First-principles data

[r²SCAN] ScPd6Ag [#123]: D(EF) = 0.82 per eV per atom
[r²SCAN] Ti3MoAu [#63]: DOS(EF) (with SOC) = 0.65 per eV per atom
[r²SCAN] ScCrPt4Ga2 [#123]: Cr-projected spin moment magnitude from a calculation with spin-orbit coupling = 3.30 Bohr magnetons
[HSE06] Sr2MoO4 [#71]: largest magnitude of the magnetisation integrated over one Mo-centred atomic sphere = 0.93 Bohr magnetons
[r²SCAN+rVV10] zinc-blende InSb [F-43m]: average QTAIM atomic volume of In = 27.6 Å^3, average QTAIM atomic volume of Sb = 41.8 Å^3
[r²SCAN] LaRhPdSb2 [#129]: crystal density = 8.82 g cm⁻³, bulk modulus = 112 GPa, longitudinal sound velocity vL = 4.20 km/s
[r²SCAN+rVV10] P6/mmm HfB2(0001) on P63mc AlN(0001)A: closest atomic contact across the interface = 2.06 Å, interface dipole potential = -0.408 eV
[r²SCAN+rVV10] N55Si45 glass (density 2.654 g/cm³) (remark: a learned potential made the glass): Young modulus = 213 GPa, mean bond distance = 1.788 Å, formation energy = -0.954 eV/atom, scalar pressure = -8.7 GPa
[r²SCAN] ordered Sn0.75Si0.25 [#17]: crystal density = 5.13 g cm⁻³, energy above the convex hull of competing phases = 69 meV/atom, cohesive energy = 3.54 eV/atom, density of states at the Fermi level = 0.02 per eV per atom
[HSE06+SOC] SiBiTe3, neutral antisite Si on the Bi sublattice in a sheet, supercell of 30 atoms: calculated widest band gap in the vicinity of the Fermi level = 0.334 eV, maximum local spin moment = 0.138 Bohr magnetons, largest orbital moment magnitude on any atom = 0.002 Bohr magnetons
[r²SCAN+rVV10] Ag2BiInS4 [#31], at a temperature of 300 K: heat-carrier mean free path (median) = 3.4 nm, median vg of heat-carrying phonons = 1.2 km/s, median heat-carrier lifetime = 4.1 ps
[r²SCAN+U] VB2O4 [C2/c]: bulk modulus = 203 GPa